Calculated properties

Crystal & Space group & Theory & CIELAB lightness & a* (CIELAB colour) & b* & Chroma C* \\
\hline
Mg$_{5}$Pd$_{4}$In$_{4}$ & I4/m & r²SCAN & 84 & 4 & -3 & 5 \\
HfNi5 & P6/mmm & r²SCAN & 83 & -1 & 4 & 4 \\